Calculated properties

GGA-PBEsol run on ZrRu2Si2 in I4/mmm, (1 0 0) surface plane, 8.1 Å thick finished: surface energy = 2.6 J/m2
r²SCAN run on ScHfSn in P6_3/mmc, (10-12) surface plane finished: surface energy = 1.4 J/m2
DFT-LDA run on SrRh2Sn2 in I4/mmm, (1 0 1) surface plane, 8.2 Å thick (remark: doubtful: it includes the strain energy of another functional's geometry) finished: surface energy = 1.4 J/m2
r2SCAN+rVV10 run on BaZnCl4 in Pbcn, (001) surface, ending in Cl over Cl and BaZn finished: surface energy = 0.3 J/m2
r²SCAN run on Zn3Ta2O8 in C2/c, (1 1 -1) surface plane, top layer 2 O, then Zn and ZnTaO finished: surface energy = 1.0 J/m2
r²SCAN run on FeRh in P4/nmm, (1 1 2) surface plane finished: surface energy = 2.4 J/m2
r²SCAN run on Th2Mn3Al in R-3m, (20-25) surface plane finished: surface energy = 1.5 J/m2
r2SCAN+rVV10 run on LaAuSb2 in P4/nmm, (1 0 1) surface plane, top layer Sb, then AuSb finished: surface energy = 0.9 J/m2